Calculations on InGa5P5Sb in P3m1 ((0001)-plane biaxial strain: -1.2%) with r2SCAN+SOC yield a volume of 22.1 Å³/atom.